First-principles data

Q: What does HSE06 hybrid DFT give for C13H12Cl2N2OZn (P-1)?
A: The computed bandgap is 2.90 eV.

Q: What does DFT-LDA give for Mn2NbHf (No. 123)?
A: The computed bandgap is 0.00 eV.

Task: estimate the HSE06 hybrid DFT result for D022 Pd3Nb.
Answer: computed bandgap 0.00 eV

Q: What does DSH give for YRb3Br6 (No. 148) (on the lattice of Rb3ScBr6)?
A: The computed bandgap is 7.59 eV.